Task: estimate the r2SCAN+rVV10 result for the Mössbauer hyperfine parameters of 119Sn in barium tin iodide BaSn3I8 (R-3m, no. 166).
Answer: Sn Mössbauer shift δ (w.r.t. CaSnO3 or SnO2) 4.06 mm/s, Sn Mössbauer ΔE_Q -0.16 mm/s, electric field gradient V_zz at Sn 1.88 ×10²¹ V/m² and EFG asymmetry parameter η at the Sn site 0.38

Q: What does r2SCAN meta-GGA give for the Mössbauer hyperfine parameters of 119Sn in BaAu6Al2Sn2 intermetallic (P-1, no. 2)?
A: The Sn Mössbauer shift δ (w.r.t. CaSnO3 or SnO2) is 2.31 mm/s, the Sn Mössbauer ΔE_Q is 0.87 mm/s, the electric field gradient V_zz at Sn is -9.89 ×10²¹ V/m² and the EFG asymmetry parameter η at the Sn site is 0.60.

Task: estimate the r2SCAN meta-GGA result for the Mössbauer hyperfine parameters of 119Sn in Sr3Al2Sn2 intermetallic (Immm, no. 71).
Answer: Sn Mössbauer shift δ (w.r.t. CaSnO3 or SnO2) 1.82 mm/s, Sn Mössbauer ΔE_Q 0.43 mm/s, electric field gradient V_zz at Sn -4.99 ×10²¹ V/m² and EFG asymmetry parameter η at the Sn site 0.47

Task: estimate the r2SCAN meta-GGA result for the Mössbauer hyperfine parameters of 119Sn in Mg3NiRh2Sn3 intermetallic (P-62m, no. 189).
Answer: Sn Mössbauer shift δ (w.r.t. CaSnO3 or SnO2) 1.85 mm/s, Sn Mössbauer ΔE_Q -1.08 mm/s, electric field gradient V_zz at Sn 12.9 ×10²¹ V/m² and EFG asymmetry parameter η at the Sn site 0.23

Task: estimate the r2SCAN meta-GGA result for the Mössbauer hyperfine parameters of 119Sn in NiPt3Sn intermetallic (Pnma, no. 62).
Answer: Sn Mössbauer shift δ (w.r.t. CaSnO3 or SnO2) 1.32 mm/s, Sn Mössbauer ΔE_Q 0.38 mm/s, electric field gradient V_zz at Sn -4.59 ×10²¹ V/m² and EFG asymmetry parameter η at the Sn site 0.22

Task: estimate the r2SCAN+rVV10 result for the 119Sn Mössbauer spectrum of CaSnCl6 (C2/m).
Answer: Sn Mössbauer shift δ (w.r.t. CaSnO3 or SnO2) 0.64 mm/s, Sn Mössbauer ΔE_Q -0.28 mm/s, electric field gradient V_zz at Sn 3.30 ×10²¹ V/m² and EFG asymmetry parameter η at the Sn site 0.27

Task: estimate the r2SCAN meta-GGA result for the Mössbauer hyperfine parameters of 119Sn in HfNbSn intermetallic (I4/mmm, no. 139).
Answer: Sn Mössbauer shift δ (w.r.t. CaSnO3 or SnO2) 1.60 mm/s, Sn Mössbauer ΔE_Q 0.26 mm/s, electric field gradient V_zz at Sn -3.13 ×10²¹ V/m² and EFG asymmetry parameter η at the Sn site 0.00

Task: estimate the r2SCAN meta-GGA result for the Mössbauer hyperfine parameters of 119Sn in Sc3Rh4Sn intermetallic (R-3m, no. 166).
Answer: Sn Mössbauer shift δ (w.r.t. CaSnO3 or SnO2) 1.35 mm/s, Sn Mössbauer ΔE_Q -0.04 mm/s, electric field gradient V_zz at Sn 0.43 ×10²¹ V/m² and EFG asymmetry parameter η at the Sn site 0.00